Computed values

tetragonal Li<sub>2</sub>HfZn<sub>2</sub>In in I4/mmm, tetragonal | PBEsol | cell volume V (24 atoms) 391.2 Å³ | volume per atom 16.30 Å³
chalcopyrite copper aluminium ditelluride | optB88-vdW | volume of the unit cell 460.4 Å³ | number of formula units Z 4
orthorhombic Al<sub>3</sub>GaP<sub>2</sub>As<sub>2</sub> in Amm2, orthorhombic | GFN1-xTB (tight binding) | volume of the conventional unit cell 348.7 Å³ | number of formula units Z 2
orthorhombic LuThAu in Pnma, orthorhombic | r2SCAN | volume of the conventional unit cell 317.4 Å³ | number of formula units Z 4 | volume per atom 26.45 Å³
cubic Hf<sub>3</sub>GeO<sub>8</sub> in P-43m, cubic | SevenNet-l3i5 (machine-learned potential) | cell volume 130.1 Å³ | number of formula units Z 1
rhombohedral GaAlN<sub>2</sub> in R3m, rhombohedral | PET-OMAD-S (machine-learned potential) | unit cell volume (hexagonal axes) 262.5 Å³ | number of formula units Z 6
gallium mononitride (GaN) | PET-OMAD-S (machine-learned potential) | unit cell volume (Z = 2) 45.52 Å³
tetragonal BaGa<sub>4</sub>Ge<sub>3</sub> in P4/mmm, tetragonal | r2SCAN | cell volume (Z = 1) 174.7 Å³
trigonal Na<sub>2</sub>LiFeH<sub>6</sub> in P-3m1, trigonal | PBEsol | cell volume V 106.7 Å³ | number of formula units Z 1 | volume per atom 10.67 Å³
monoclinic TiNbGe<sub>2</sub>Si<sub>2</sub> in C2, monoclinic | PBEsol | unit-cell volume 178.7 Å³ | number of atoms in the cell 12
Ba4SO3 in P-43m | r2SCAN | volume of the unit cell 235.0 Å³ | number of formula units Z 1 | volume per atom 29.37 Å³
monoclinic Rb<sub>3</sub>Ca<sub>2</sub>NpS<sub>6</sub> in C2/m, monoclinic | r2SCAN+rVV10 | unit cell volume 657.1 Å³ | number of formula units Z 2
Heusler LaAg<sub>2</sub>In | HSE06 | unit cell volume (Z = 4) 377.0 Å³
monoclinic Zr<sub>2</sub>P<sub>2</sub>O in C2/m, monoclinic | MACE-MPA-0 (machine-learned potential) | volume of the unit cell 381.9 Å³ | number of atoms in the cell 20 | volume per atom 19.09 Å³
tetragonal ZnSc<sub>2</sub>Ni in P4/mmm, tetragonal | GAM | unit cell volume 71.95 Å³ | number of formula units Z 1 | volume per atom 17.99 Å³
rock-salt CaO in Fm-3m | r2SCAN | cell volume 111.2 Å³ | number of formula units Z 4
monoclinic ordered BCl<sub>0.5</sub>Br<sub>2.5</sub> in Pm, monoclinic | r2SCAN+D3(BJ) | unit cell volume 238.9 Å³ | number of atoms in the cell 8
C15H13FN2O in C2 | r2SCAN+rVV10 | volume of the unit cell (128 atoms) 1206 Å³
Cs2CrClBr5 in I4mm | PBEsol | unit-cell volume (18 atoms) 568.5 Å³
tetragonal WRu<sub>5</sub>Al<sub>4</sub> in P4/mmm, tetragonal | TPSS | unit-cell volume (10 atoms) 136.5 Å³ | volume per atom 13.65 Å³
Na3TaNb2O9 in P-3m1 | PBE | unit cell volume 188.1 Å³ | number of formula units Z 1
tetragonal InPdAu<sub>6</sub> in I4/mmm, tetragonal | TM | unit-cell volume (Z = 2) 273.7 Å³ | volume per atom 17.11 Å³
orthorhombic WPd<sub>2</sub>Pt in Fmmm, orthorhombic | MACE-MPA-0 (machine-learned potential) | cell volume (16 atoms) 244.8 Å³ | volume per atom 15.30 Å³
CsRuIrSi2 in I-4m2 | r2SCAN | unit cell volume (10 atoms) 246.3 Å³ | volume per atom 24.63 Å³
KCdPO4 in I-4 | r2SCAN | volume of the conventional unit cell 222.6 Å³ | number of formula units Z 2
monoclinic LiAlP<sub>2</sub>S<sub>6</sub> in C2/c, monoclinic | r2SCAN+D3(BJ) | unit cell volume 804.9 Å³ | number of formula units Z 4
trigonal CsRbLiRhBr<sub>6</sub> in P3m1, trigonal | PBEsol | cell volume V 299.1 Å³ | number of atoms in the cell 10 | volume per atom 29.91 Å³
monoclinic ordered Si<sub>2.5</sub>Ge<sub>0.5</sub>P<sub>4</sub> in Cc, monoclinic | r2SCAN | volume of the conventional unit cell 1160 Å³ | number of atoms in the cell 56
hexagonal Sm<sub>3</sub>Fe<sub>3</sub>B<sub>2</sub>C<sub>3</sub> in P6<sub>3</sub>/mmc, hexagonal | PBE | volume of the unit cell 314.4 Å³ | number of formula units Z 2 | volume per atom 14.29 Å³
hexagonal Na<sub>2</sub>CdSn in P6<sub>3</sub>/mmc, hexagonal | PBE | cell volume 226.3 Å³ | number of atoms in the cell 8
rhombohedral Rh<sub>2</sub>Pt<sub>7</sub>B in R3m, rhombohedral | r2SCAN | unit cell volume (hexagonal axes) 424.8 Å³ | number of atoms in the cell 30
Sc2TiN3 in Immm | PBEsol | unit cell volume (12 atoms) 124.8 Å³